Formula; Symmetry; Functional; Remark; Result
Ir3Ga; Pm-3m; MACE-MPA-0 (machine-learned potential); -; "cell volume V 58.49 Å³; number of atoms in the cell 4"
MgHf2C; R-3m; HSEsol; -; "volume of the unit cell (hexagonal axes) 213.0 Å³; number of atoms in the cell 12"
MgAlPO; Pnma; r2SCAN+rVV10; -; "unit cell volume (16 atoms) 240.3 Å³; volume per atom 15.02 Å³"
Sr2Ca4La; P3m1; DFT-r2SCAN; -; volume of the conventional unit cell (Z = 1) 323.0 Å³
ZnSbO3F; Cm; r2SCAN+rVV10; -; "cell volume V 676.2 Å³; number of atoms in the cell 60"
Rb2MoI4Br2; I4/mmm; DFT (LDA); -; "unit cell volume (18 atoms) 606.4 Å³; volume per atom 33.69 Å³"
Au2ZnGeTe2Se2; P1; DFT-PBEsol; -; "volume of the unit cell 206.2 Å³; number of atoms in the cell 8"
WVC; P-3m1; DFT-PBEsol; -; unit-cell volume (6 atoms) 69.01 Å³
TaMoGa; I4mm; HSE12s+SOC; -; "unit cell volume (Z = 2) 96.44 Å³; volume per atom 16.07 Å³"
berlinite AlPO4; P3121; SevenNet-0 (machine-learned potential); -; "volume of the conventional unit cell (Z = 3) 247.9 Å³; volume per atom 13.77 Å³"
VRu2Ga; Pm-3m; PET-MAD-S 1.6 (machine-learned potential); -; "conventional cell volume (Z = 4) 215.1 Å³; volume per atom 13.44 Å³"
CaSnF6; R-3; r2SCAN+rVV10; -; "cell volume (hexagonal axes) 357.8 Å³; number of formula units Z 3"
InBiTe; Pnma; SevenNet-0 (machine-learned potential); -; volume of the conventional unit cell (12 atoms) 453.6 Å³
FrCs3At4; Im-3m; DFT-HSE06; -; unit cell volume (Z = 2) 861.7 Å³
Mg2Au3Ag4; C2/m; DFT-r2SCAN; -; volume of the unit cell (Z = 2) 312.1 Å³
Sc6CoBi2; P-62m; r2SCAN+rVV10; -; "unit cell volume 203.0 Å³; number of formula units Z 1"
Tl3PrTe4; R-3m; DFT-r2SCAN; -; conventional cell volume (hexagonal axes, Z = 6) 1692 Å³
SnZrS4; P-3m1; DFT (LDA); -; "unit-cell volume (12 atoms) 254.7 Å³; volume per atom 21.23 Å³"
InLaYAl; F-43m; PET-MAD-S 1.6 (machine-learned potential); -; volume of the conventional unit cell (16 atoms) 439.0 Å³
NbI4; P2_1/c; r2SCAN+rVV10; -; "unit-cell volume 716.4 Å³; number of formula units Z 4; volume per atom 35.82 Å³"
hcp Pb; -; PET-OMat-S (machine-learned potential); -; "unit cell volume 64.88 Å³; number of atoms in the cell 2"
Sr6GaN2; C2/m; r2SCAN+rVV10; -; "unit-cell volume (Z = 2) 577.6 Å³; volume per atom 32.09 Å³"
Cs2Au3Tl; Pmma; DFT-r2SCAN; -; "unit cell volume (12 atoms) 380.8 Å³; volume per atom 31.73 Å³"
Cu6ZnGa; P-6m2; DFT-PBEsol; -; "unit cell volume 96.04 Å³; number of atoms in the cell 8"
zinc-blende SiGe; F-43m; DFT-r2SCAN; -; "volume of the conventional unit cell 171.3 Å³; number of formula units Z 4; volume per atom 21.41 Å³"
YHfZr; P3m1; DFT (LDA); -; unit-cell volume (3 atoms) 69.94 Å³
Mg5GeSb2; R-3m; DFT-r2SCAN; -; unit cell volume (hexagonal axes, Z = 3) 585.6 Å³
Ti2MoWGe4Si4; C2; DFT-PBEsol; -; "unit-cell volume (24 atoms) 344.1 Å³; volume per atom 14.34 Å³"
hexagonal BaZrSe3; -; r2SCAN+rVV10; -; "cell volume V 283.7 Å³; number of formula units Z 2"
SrPBr; I4mm; MACE-MPA-0 (machine-learned potential); -; "conventional cell volume (6 atoms) 188.4 Å³; volume per atom 31.39 Å³"
K2Cu3Se3; P6_3/mcm; r2SCAN+rVV10; -; "volume of the conventional unit cell 419.7 Å³; number of formula units Z 2; volume per atom 26.23 Å³"
Mn2FeZn3; P4/mmm; DFT-PBEsol; not the ground state; "unit-cell volume (12 atoms) 150.1 Å³; volume per atom 12.51 Å³"